Calculated properties

Task: estimate the r2SCAN result for CsCuCdO2 (P2/c).
Answer: conventional cell volume 197.7 Å³ and number of atoms in the cell 10

Q: What does MACE-MPA-0 (machine-learned potential) give for SnGe2 (Imm2)?
A: The unit cell volume (12 atoms) is 323.0 Å³.

Q: What does HSE06 give for MgCd2SSe2 (Imm2)?
A: The unit cell volume (12 atoms) is 321.8 Å³.

Task: estimate the PET-OMat-S (machine-learned potential) result for MoCo2 (P63/mmc).
Answer: volume of the conventional unit cell (12 atoms) 144.1 Å³

Task: estimate the r2SCAN result for BiScTe3 (R3m).
Answer: cell volume (hexagonal axes, Z = 3) 501.0 Å³

Task: estimate the r2SCAN result for RbSrIrH6 (F-43m).
Answer: volume of the conventional unit cell (Z = 4) 497.2 Å³

Task: estimate the r2SCAN result for Li3Ag (Cmmm).
Answer: unit cell volume (Z = 2) 134.9 Å³ and volume per atom 16.86 Å³

Q: What does HSE06 give for AgZn2InTe4 (I-42m)?
A: The unit cell volume (16 atoms) is 504.0 Å³.

Q: What does LDA give for Nb2RuNi (P4/mmm)?
A: The unit cell volume (Z = 1) is 57.84 Å³.

Q: What does LDA give for Ca2CdCuO4 (Cmmm)?
A: The conventional cell volume is 195.4 Å³ and the number of atoms in the cell is 16.

Q: What does PBEsol give for LaAgCdP2 (P3m1)?
A: The unit cell volume (5 atoms) is 108.0 Å³.

Q: What does MACE-MPA-0 (machine-learned potential) give for AgIO3 (P63)?
A: The cell volume is 181.6 Å³ and the number of atoms in the cell is 10.

Task: estimate the r2SCAN+rVV10 result for PtS2 (Pbca).
Answer: unit cell volume 239.5 Å³, number of formula units Z 4 and volume per atom 19.96 Å³

Task: estimate the r2SCAN result for CaCu2GaSi (I4mm).
Answer: volume of the conventional unit cell (Z = 2) 168.2 Å³ and volume per atom 16.82 Å³

Task: estimate the PBEsol result for LaNi2Zn (P63/mmc).
Answer: volume of the unit cell 377.6 Å³ and number of formula units Z 6

Q: What does PET-OMAD-S (machine-learned potential) give for SrPdP (P63/mmc)?
A: The unit cell volume is 128.7 Å³ and the number of formula units Z is 2.

Task: estimate the r2SCAN result for Pr2NiSn6 (Amm2).
Answer: volume of the unit cell 468.9 Å³, number of formula units Z 2 and volume per atom 26.05 Å³

Q: What does r2SCAN give for TmBO3 (Ama2)?
A: The unit-cell volume is 226.4 Å³ and the number of atoms in the cell is 20.

Task: estimate the PET-OMat-S (machine-learned potential) result for GeS2 (I-42d).
Answer: unit cell volume (Z = 4) 306.8 Å³ and volume per atom 25.57 Å³

Q: What does r2SCAN+rVV10 give for Zn2O(CO3) (Cmcm)?
A: The volume of the conventional unit cell (28 atoms) is 290.6 Å³ and the volume per atom is 10.38 Å³.

Q: What does PET-OMat-S (machine-learned potential) give for cubic SnP?
A: The cell volume V is 175.4 Å³ and the number of formula units Z is 4.

Q: What does HSE06+D3 give for As2SSe2 (R-3m)?
A: The unit-cell volume (hexagonal axes, Z = 3) is 328.0 Å³.

Q: What does r2SCAN+D3(BJ) give for cubic perovskite AgTaO3?
A: The cell volume (5 atoms) is 61.54 Å³.

Task: estimate the HSE06 result for CoPd3Si8 (Cmmm).
Answer: unit-cell volume 354.3 Å³, number of atoms in the cell 24 and volume per atom 14.76 Å³

Q: What does PBE give for CSi7 (R3)?
A: The unit cell volume (hexagonal axes, Z = 3) is 382.6 Å³.

Q: What does vdW-DF-C09 give for BaAgAl2 (R-3m)?
A: The cell volume (hexagonal axes) is 313.5 Å³ and the number of atoms in the cell is 12.

Task: estimate the r2SCAN result for MgZr2In2 (P4/mbm).
Answer: unit cell volume (Z = 2) 227.7 Å³

Task: estimate the r2SCAN result for C14 ScFe2 (P63/mmc).
Answer: volume of the unit cell (12 atoms) 175.3 Å³

Q: What does MACE-MPA-0 (machine-learned potential) give for TiNi6Sb (P4/mmm)?
A: The conventional cell volume is 98.88 Å³ and the number of atoms in the cell is 8.

Task: estimate the r2SCAN result for Ti5Mo4Ir (P4/mmm).
Answer: volume of the unit cell 154.7 Å³ and number of atoms in the cell 10

Task: estimate the r2SCAN result for PbBiO2F (C2/m).
Answer: volume of the conventional unit cell (Z = 4) 352.2 Å³ and volume per atom 17.61 Å³

Task: estimate the PET-OMat-S (machine-learned potential) result for TiCo (P4/nmm).
Answer: unit-cell volume 53.65 Å³, number of formula units Z 2 and volume per atom 13.41 Å³